Compound & Space group & Case & Functional & Remark & Result \\
\hline
Cmcm NiB(010) on a Fm$\bar{3}$m K$_2$Pt(110) substrate & - & - & r2SCAN+rVV10 & - & smallest cross-interface atomic separation 2.05 Å; interface dipole potential 2.92 eV \\
Ta4GeP & P4/mcc & - & r²SCAN & - & shear modulus 104 GPa; elastic modulus (E) 270 GPa; Poisson's ratio σ 0.30; density ρ 14.3 g/cm^3; bulk modulus B 225 GPa; A^U 0.07 \\
ScCo$_6$Ga$_6$ & #71 & - & r²SCAN & - & intraband plasma frequency 2.44 eV; v$_F$,rms 2.39 ×10⁵ m/s; bulk resistivity × electron mean free path 22.1 ×10⁻¹⁶ Ω m²; minimum plasma frequency 2.21 eV; largest principal plasma frequency 2.68 eV; electrical resistivity times electron mean free path (ρ·λ) for transport along the best axis 20.5 ×10⁻¹⁶ Ω m² \\
quaternary Heusler MnCoNiGa & - & - & r²SCAN & - & average Mn Bader charge 0.58 e; average Co Bader charge -0.29 e; average Ni Bader charge -0.49 e; average Ga Bader charge 0.20 e \\
W$_3$MoTe$_2$Se$_2$S$_4$ & #156 & - & r2SCAN+rVV10 & - & shear modulus 37.1 GPa; elastic modulus (E) 90.6 GPa; Poisson's ratio σ 0.22; density ρ 8.05 g/cm^3; bulk modulus B 40.7 GPa; A^U 4.3 \\
CoSbS4 & C2/m & on the lattice of CoAsS4 & r2SCAN+rVV10 & - & lowest zone-center optical phonon frequency (negative if imaginary) 124.4 cm^-1 \\
(11$\bar{2}$0)-oriented BaPdP surface & #187 & 4.2 Å thick film & HSE & - & WF 2.78 eV \\
layered perovskite La$_2$Ti$_2$O$_7$ & #4 & V$_\text{O}$, 2a site at (0.4, 0.76, 0.06) & r2SCAN with HSE06 band edges & further charges may be stable & zero-phonon line energy E$_{ZPL}$ for capture of a hole by the defect with charge +1 3.83 eV; relaxation energy E$_{rel}$ (hole capture, initial charge +1) 0.91 eV; average phonon energy for hole capture in charge state +1 67 meV; lower bound on the Huang–Rhys factor S for hole capture in charge state +1 13.6; classical barrier ΔE$_b$ for non-radiative hole capture in the +1 charge state 2.32 eV; photoluminescence peak energy for radiative recombination of a valence-band hole with the defect in charge state +1 2.91 eV \\
Mg$_2$MoO$_4$ & #91 & - & r2SCAN+U and HSE06 & - & wavenumber of the most intense infrared band 434 cm^-1; band strength A of the most intense IR absorption 994 km/mol; total integrated IR intensity 5261 km/mol; largest ω$_{LO}$ among the polar modes 754 cm^-1 \\
Sc$_5$CCl$_8$ & #12 & - & r²SCAN & - & interband part of Im ε(ω) at a photon energy of 3 eV 1.8; interband part of Im ε(ω) at a photon energy of 5 eV 2.5 \\
Na$_2$HPO$_4$ & #14 & 300 K & r²SCAN & - & phonon frequency below which 50% of the heat is carried for a grain size of 100 nm 70 cm^-1; phonon frequency below which 90% of the heat is carried for a grain size of 100 nm 256 cm^-1 \\
La$_4$Ge$_3$S$_{12}$ & #161 & - & r²SCAN & - & rate of change of the band gap with pressure 3.8 meV/GPa; computed volume deformation potential of the band gap a$_V$ -0.20 eV; computed rate of change of the minimum vertical gap with the natural logarithm of volume -0.44 eV; bulk modulus B 52.3 GPa \\
Tl3Bi2ScSe6 & C2/m & - & r2SCAN+rVV10 & - & computed bandgap energy 0.88 eV \\
NaCuMnSe2 & Cm & -0.8% biaxial strain in the (001) plane & GGA-PBEsol & - & highest spin moment of any atom 3.797 μB; elastic strain energy 0.845 meV/atom; average in-plane stress (tensile positive) -0.805 GPa \\
YVRh$_2$Bi$_2$ & #31 & - & r²SCAN & - & electron band mass 1.80 m₀ \\
TiZrMoIr & #216 & - & PET-OMat-S (machine-learned potential) & - & polycrystalline longitudinal elastic wave velocity v$_l$ 5.218 km/s; polycrystalline shear wave velocity 2.647 km/s; Debye temperature derived from elastic moduli 345.8 K \\
ScInSe$_2$ & #166 & - & LDA & - & mean atomic volume 23.5 Å^3/atom \\
PbGeS3 & P21/c & - & AMSET (on r2SCAN's bands) & - & electron mobility in the photodiode 6.7 cm² V⁻¹ s⁻¹; photodiode hole mobility μ$_h$ 10.2 cm² V⁻¹ s⁻¹ \\
HfFe2Pd9 & P4/mmm & - & r²SCAN & metallic, and in good metals electrons carry most of the heat & bulk modulus divided by modulus of rigidity 2.49; compressional wave velocity 4.98 km/s; transverse acoustic velocity 2.55 km/s; average sound velocity 2.85 km/s; Debye characteristic temperature 345 K; κ$_{ph}$,min 0.93 W/(m·K) \\
ZrTi3Bi2 & C2/m & - & r²SCAN & - & EFG V$_{zz}$ (Zr) -7.65 ×10²¹ V/m²; EFG asymmetry parameter η at the Zr site 0.73; Zr NQCC (absolute value) 32.6 MHz; highest NQR transition frequency for Zr 9.01 MHz \\
η-carbide W$_6$Fe$_6$C & - & - & r²SCAN & - & intraband plasma frequency 2.21 eV; v$_F$,rms 2.03 ×10⁵ m/s; bulk resistivity × electron mean free path 22.7 ×10⁻¹⁶ Ω m²; degree of transport spin polarisation 6 % \\
AgSb2 & P-3m1 & - & r2SCAN+rVV10 & - & interband part of Im ε(ω) at a photon energy of 0.5 eV 20; interband part of Im ε(ω) at a photon energy of 0.75 eV 37; interband part of Im ε(ω) at a photon energy of 1 eV 25; interband part of Im ε(ω) at a photon energy of 1.25 eV 36; interband part of Im ε(ω) at a photon energy of 1.5 eV 40; interband part of Im ε(ω) at a photon energy of 2 eV 44 \\
KTi₂As₂O(001) slab & P4/mmm & - & r²SCAN & - & surface energy γ 0.34 J/m^2 \\
RbLi₂Sc₃O₆ & P3̄m1 & - & r2SCAN+rVV10 & - & compression modulus 116 GPa \\